Computed values

compound	space group	system	theory	remark	substitution energy [eV]
Ca2LaNbO6	Pc	P substituting for O (site 6 of 6), 1 in 24	r²SCAN+rVV10	-	6.9
Y₈CTe₃S₃	R3̄m	P-for-S substitution (PS), substitution level 1/6	PBEsol	-	0.8
Pd₂Y₃	R3̄	Sc-for-Y substitution (ScY) (10-fold site), substitution level 1/18	optB88-vdW	doubtful: it includes the strain energy of another functional's geometry	0.1
ZnCd₄Se₂Te₃	C2	Sb-for-Te substitution (SbTe) (site 3 of 3), substitution level 1/9	r²SCAN+D3(BJ)	doubtful: it includes the strain energy of another functional's geometry	1.8
ordered GeS₀.₂₅Se₀.₇₅	P2₁	Sb-for-Ge substitution (SbGe) (site 4 of 4), substitution level 1/16	r²SCAN+rVV10	-	0.8
alpha′-InAg₃	Pm3̄m	Ti-for-In substitution (TiIn), substitution level 1/8	MACE-MPA-0 (machine-learned potential)	-	0.8
Ag2HgSnS2Te2	Fmm2	Pb substituting for Ag, 1 in 8	mBEEF	doubtful: it includes the strain energy of another functional's geometry	0.4
AgAu₃	I4/mmm	Li-for-Au substitution (LiAu) (site 1 of 2), substitution level 1/24	r²SCAN+rVV10+SOC	doubtful: it includes the strain energy of another functional's geometry	-1.0
Al₃TiSc₁₂	P4/mmm	Ta-for-Sc substitution (TaSc) (site 1 of 5), substitution level 1/24	r²SCAN+SOC	doubtful: it includes the strain energy of another functional's geometry	0.3
FeSr₄SbO₈	Cmmm	As-for-O substitution (AsO) (next to 1 Fe), substitution level 1/16	SCAN+rVV10	not the ground state; doubtful: it includes the strain energy of another functional's geometry	5.8
AlZr₃C₂ MAX phase	P6₃/mmc	Mn-for-Zr substitution (MnZr) (6-fold site), substitution level 1/18	r2SCAN	-	4.6
CuPt₃Y₂	P6₃/mmc	Zr-for-Y substitution (ZrY), substitution level 1/12	r²SCAN+SOC	doubtful: it includes the strain energy of another functional's geometry	0.9